Calculated properties

LaRu2As2 [I4/mmm]; r2SCAN; average phonon frequency of the La atoms: 89 cm^-1; average phonon frequency of the Ru atoms: 170 cm^-1; average phonon frequency of the As atoms: 192 cm^-1
Hf2VSi2 [P4/mbm, #127], (110) surface plane; r2SCAN; surface energy: 2.40 J/m²
Y3CuO [Cmcm, #63], (100) surface plane, 7.1 Å thick film; BEEF-vdW; mean density of states in a window of roughly ±0.4 eV centred on EF: 0.903 states/eV per atom
P42/mnm MgF2(110) on P-4m2 InGaAs2(100) [zincblende (110)]; r2SCAN+rVV10; W_sep: 0.302 J/m²; smallest cross-interface atomic separation: 2.36 Å; potential step due to the interface dipole: 0.169 eV
Cu2O [Imma], holes; HSE06 + spin-orbit coupling; thermoelectric power at 300 K and a carrier density of 1e+18 cm⁻³: 633 μV/K; thermoelectric power at 300 K and a carrier density of 1e+19 cm⁻³: 435 μV/K; thermoelectric power at 300 K and a carrier density of 1e+20 cm⁻³: 244 μV/K; thermoelectric power at 300 K and a carrier density of 1e+21 cm⁻³: 95 μV/K
SrIrIn6 [Pmma, #51], neutral point defect V_Sr, 32-atom supercell; r2SCAN; mean density of states in a window of roughly ±0.4 eV centred on EF: 0.301 states/eV per atom
YWO4 [Cmmm, #65]; r2SCAN+U; volumetric mass density: 7.13 g/cm^3; E_hull (compound itself excluded from the hull): 74 meV/atom
Ba2Ca3Bi4 [P2_1/c, #14]; r2SCAN + spin-orbit coupling (remark: The undoped crystal's own electrons and holes change the coefficient by 10 μV/K or more up to 10¹⁸ per cm³ at 300 K, up to 10¹⁹ at 600 K and up to 10²⁰ at 900 K, and the second set's often at heavier doping and lower temperature too. Those values hang on the gap, and on giving electrons and holes the same relaxation time. r2SCAN usually makes a gap too narrow. HSE06 gives these bands a gap of 0.31 eV); intrinsic carrier conc. (T = 300 K): 3.7e+17 cm^-3; intrinsic carrier conc. (T = 600 K): 1.5e+19 cm^-3; intrinsic carrier conc. (T = 900 K): 6.4e+19 cm^-3
MgCoPt2 [P4/mmm, #123]; r2SCAN; electron occupation of the 3d subshell per cobalt atom: 7.6; Co 3d-band center vs. EF (occupied states): -2.69 eV; electron occupation of the 5d subshell per platinum atom: 9.2; Pt 5d-band center vs. EF (occupied states): -3.49 eV
La2IrPd3Sn4 [P-4m2, #115]; r2SCAN; EFG Vzz (La): -2.36 ×10²¹ V/m²; asymmetry parameter η of the La EFG tensor: 0.63; absolute value of eQV_zz/h at the lanthanum nucleus: 11.7 MHz; highest nuclear quadrupole resonance frequency of lanthanum: 2.41 MHz
AgCuZnGeTe4 [I-4, #82], hole carriers; r2SCAN + spin-orbit coupling (remark: The undoped crystal's own electrons and holes change the coefficient by 10 μV/K or more up to 10²⁰ per cm³ at 300 K, up to 10²⁰ at 600 K and up to 10²⁰ at 900 K, and the second set's often at heavier doping and lower temperature too. Those values, of which some even have their sign reversed, hang on the overlap, and on giving electrons and holes the same relaxation time. r2SCAN can close a real gap. HSE06 gives these bands a gap of 0.19 eV); (PF/τ)_max (900 K, abs(S) ≥ 100 μV/K): 32 ×10¹⁰ W/(m K² s)
LaPd2B2C [I4/mmm, #139]; r2SCAN; orbital-resolved DOS at EF for La 5d (eV⁻¹ per La atom): 0.53; orbital-resolved DOS at EF for La 4f (eV⁻¹ per La atom): 0.069; orbital-resolved DOS at EF for Pd 4d (eV⁻¹ per Pd atom): 0.30; orbital-resolved DOS at EF for B 2p (eV⁻¹ per B atom): 0.24; orbital-resolved DOS at EF for C 2p (eV⁻¹ per C atom): 0.041
HgIn2Te4 [R3, #146], temperature: 600, bands: hse06, carriers: holes, doping: 19; r2SCAN's bands fitted to HSE06's (with spin-orbit coupling); Eg of the adopted band structure in HSE06 with spin-orbit interaction: 1.31 eV
inverse perovskite Ca3PbO, (110) surface plane, terminated by half a layer of Ca over CaPbO, from the bulk band edges; r2SCAN; conduction band minimum below the vacuum level: 1.61 eV
β-Sr2GeN2, electrons as charge carriers; HSE06 + spin-orbit coupling; (PF/τ)_max (300 K, abs(S) ≥ 100 μV/K): 6.5 ×10¹⁰ W/(m K² s); (PF/τ)_max (900 K, abs(S) ≥ 100 μV/K): 22 ×10¹⁰ W/(m K² s)
AgCu3Mn4O12 [Im-3, #204]; r2SCAN+U; net magnetization: 0.11 T; electron spin polarisation at εF: 67 %
Ag6Se2S [P4_2/mnm, #136]; r2SCAN; electron occupation of the 4d subshell per silver atom: 9.8; barycentre of the filled part of the Ag 4d band referenced to the valence band edge Ev: -4.02 eV; electron occupation of the 4p subshell per selenium atom: 4.8; barycentre of the filled part of the Se 4p band referenced to the valence band edge Ev: -2.68 eV; electron occupation of the 3p subshell per sulfur atom: 4.9; barycentre of the filled part of the S 3p band referenced to the valence band edge Ev: -4.05 eV
Ti2CrNi [P4/mmm]; r2SCAN; density of states at the Fermi energy: 0.85 per eV per atom
ScFeGa5 [P4/mmm, #123]; r2SCAN; formation energy: -0.36 eV/atom
LaNiN [P4_2/mmc, #131], point defect P_N, 1 in every 8 substituted; PBEsol; ΔE_sub: 1.30 eV
GaPO3S [P1, #1]; r2SCAN; B/G: 1.35; longitudinal speed of sound: 4.42 km/s; transverse acoustic velocity: 2.70 km/s; mean sound speed: 2.98 km/s; Debye characteristic temperature: 346 K; minimum lattice thermal conductivity: 0.83 W m-1 K-1
Nb2VGa2 [P4/mbm, #127]; r2SCAN+rVV10 (remark: the magnetic order is undecided); largest atom-resolved magnetic moment: 0.73 μB; net magnetization: 0.04 T; magnitude of the spin polarisation of the Fermi-level density of states: 12 %; energy gain of the FM state over the most stable alternative spin configuration: 0.0 meV per magnetic atom
YPSe2S2 [P-1, #2]; HSE06; calculated monolayer energy gap: 2.62 eV
Zr6CB5 [P4/mmm, #123]; HSE06 (remark: doubtful: it includes the strain energy of another functional's geometry); formation energy: -0.50 eV/atom